{"compound": "Nb3Ru3Ge2Si", "space_group": "P31m", "method": "PET-OMat-S (machine-learned potential)", "lowest ω_opt(Γ) (< 0 if imaginary) [cm-1]": 29.00}
{"compound": "Al7 In1 N8", "space_group": "P3m1", "method": "PBEsol", "lowest ω_opt(Γ) (< 0 if imaginary) [cm-1]": 64.33, "mean κ_lat (T = 300 K) [W m⁻¹ K⁻¹]": 103.0, "κ_lat ⊥ c at room temperature [W m⁻¹ K⁻¹]": 140.6, "phonon thermal conductivity along the c-axis at room temperature [W m⁻¹ K⁻¹]": 27.73, "mean phonon thermal conductivity κph at room temperature, excluding phonon-isotope scattering [W m⁻¹ K⁻¹]": 103.3}
{"compound": "Ca2 Ge1 Si1 Zn2", "space_group": "P-6m2", "method": "r²SCAN", "lowest ω_opt(Γ) (< 0 if imaginary) [cm-1]": 79.63}
{"compound": "Hf2 Nb1 S12 V5", "space_group": "P1", "system": "+3.6% biaxial strain parallel to (001), zero out-of-plane strain", "method": "HSE06", "lowest ω_opt(Γ) (< 0 if imaginary) [cm-1]": 62.17}
{"compound": "As1 Ga4 N1 P2", "space_group": "I-42m", "system": "+5.4% shear deformation between [110] and [001]", "method": "r²SCAN", "lowest ω_opt(Γ) (< 0 if imaginary) [cm-1]": 107.8}
{"compound": "Hf1 W3", "space_group": "P4/mmm", "method": "HSE06", "lowest ω_opt(Γ) (< 0 if imaginary) [cm-1]": 133.4}
{"compound": "Sr3Sn2O7", "space_group": "Cmmm", "method": "PBEsol", "lowest ω_opt(Γ) (< 0 if imaginary) [cm-1]": -54.06, "orientationally averaged electronic relative permittivity εr,∞": 4.208, "zero-frequency electronic refractive index (directional average)": 2.051}
{"compound": "RbLiMg3O4", "space_group": "Cm", "method": "PBEsol", "lowest ω_opt(Γ) (< 0 if imaginary) [cm-1]": 95.81, "orientationally averaged electronic relative permittivity εr,∞": 3.183, "zero-frequency electronic refractive index (directional average)": 1.784}
{"compound": "KAs4O6Cl", "space_group": "P6/mmm", "method": "r²SCAN", "lowest ω_opt(Γ) (< 0 if imaginary) [cm-1]": 24.75}
{"compound": "B1 Ga2 In2 N5", "space_group": "Imm2", "method": "HSE06", "lowest ω_opt(Γ) (< 0 if imaginary) [cm-1]": -285.2}
{"compound": "Au1 Ni1 Pd1 Ti1", "space_group": "I-4m2", "method": "PBEsol", "lowest ω_opt(Γ) (< 0 if imaginary) [cm-1]": 151.2, "ab-plane electron-phonon resistivity at room temperature [micro-ohm cm]": 11.83, "c-axis ρe-ph at room temperature [micro-ohm cm]": 9.042, "dimensionless electron–phonon coupling λel-ph": 0.153, "electron mean free path at room temperature [nm]": 14.01}
{"compound": "C1 Cs4 N4 Si1", "space_group": "C2/m", "method": "PBEsol", "lowest ω_opt(Γ) (< 0 if imaginary) [cm-1]": 34.74}
{"compound": "Al4 Bi1 N1 P2", "space_group": "Pmm2", "system": "cell parameters taken from Ga4NP2Bi", "method": "HSE06", "lowest ω_opt(Γ) (< 0 if imaginary) [cm-1]": 50.31}
{"compound": "Au2 Ba1 La1 Zn2", "space_group": "P-3m1", "method": "PET-OMAD-S (machine-learned potential)", "lowest ω_opt(Γ) (< 0 if imaginary) [cm-1]": 53.31}
{"compound": "C1 Si7", "space_group": "Amm2", "system": "cell parameters taken from Ge7C", "method": "r²SCAN", "lowest ω_opt(Γ) (< 0 if imaginary) [cm-1]": 128.3}
{"compound": "Hg1 O1", "space_group": "R3m", "system": "cell parameters taken from CdO", "method": "PET-OMAD-S (machine-learned potential)", "lowest ω_opt(Γ) (< 0 if imaginary) [cm-1]": -27.87}